{"formula": "KBF4", "sg": "No. 216", "xc": "r2SCAN+rVV10", "M_tot per f.u. [μB]": 0.00}